Calculated properties

Crystal; Symmetry; Method; Unit cell volume [Å³]; Number of atoms in the cell
BaMg11Hg; C2/m; r2SCAN+rVV10; 639.3; 26